## tetragonal AuK3I2 (space group I4/mmm)
rev-vdW-DF2 results
lowest optical phonon at the zone centre (negative if imaginary): 25.66 cm⁻¹

## orthorhombic CuPt2Ta (space group Pmmm)
PBEsol results
density of states within about 0.2 eV of the Fermi level: 0.459 states/eV per atom
mean Fermi velocity: 6.025 10⁵ m/s

## hexagonal AgPt2Mg3Y3 (space group P-62m)
r2SCAN results
wavelength (dip in reflectance): 740 nm
reflectance (dip in reflectance): 50 %

## triclinic C10H7Br5O (space group P-1)
r²SCAN+rVV10 results
energy above hull: 225 meV/atom
cohesive energy: 4.56 eV/atom
density: 2.78 g/cm³

## cubic NpAlF6 (space group Fm-3m)
r2SCAN results
site moments (Np): 3.46 μB

## tetragonal BiLaSe (space group P4/nmm)
r2SCAN results
net magnetic moment: 0.00 μB/atom

## tetragonal AlYSi (space group I41md), (110)-oriented surface, 7.2 Å film
HSEsol results
calculated band gap: 0.00 eV

## NaNd2RuO6 (space group P21/c)
r2SCAN results
remark: 4f levels left out; 4f moments left out
gap slope with pressure: -11.1 meV/GPa
calculated gap slope with log volume: 1.40 eV
calculated least direct gap slope with log volume: 1.61 eV
log moment slope with log volume: 0.10
hydrostatic bulk modulus: 126 GPa

## trigonal Sc2RbCs3Br9 (space group P-3m1)
r²SCAN+rVV10 results
magnetisation: 0.021 T
spin polarisation at Fermi level: 100 %

## monoclinic OsAg3Na2O6 (space group C2/m)
r2SCAN results
net magnetic moment: 0.00 μB/atom

## hexagonal Sn3IrRh2Sc3 (space group P-62m)
r2SCAN results
resistivity times mean free path along worst axis: 19.7 ×10⁻¹⁶ Ω m²

## C14 Mn2Pr
r2SCAN results
mean Bader charge (Pr): 1.01 e
mean Bader charge (Mn): -0.50 e